Simulation summary

At the r²SCAN level, SrMgSn in P-62m (remark: metallic, and in good metals electrons carry most of the heat) shows a K/G of 1.23, a longitudinal sound velocity vL of 4.37 km s⁻¹, a transverse elastic wave velocity vt of 2.73 km s⁻¹, an average sound speed v_avg of 3.01 km s⁻¹, a Debye temp. of 289 K and an amorphous limit of the lattice thermal conductivity of 0.57 W/(m·K).
According to r²SCAN, Fe3GaSn2 in P6/mmm has a net magnetic moment μ of 0.00 μ_B/atom.
At the r²SCAN level, Sr2ZnO3 in Immm shows a C44 of 88.0 GPa, a C55 of 37.2 GPa and a C66 of 44.1 GPa.
At the r²SCAN shifted to the HSE06 gap level, AgCdO2 in C2/m shows a computed onset–gap separation (E_onset − E_gap) of 0.27 eV, a direct optical absorption onset E_onset at 10 μm⁻¹ of 1.01 eV, an α_dir(589 nm) of 44 per μm and an ideal solar cell efficiency for a 0.5 μm thick absorber with direct absorption only of 18.8 %.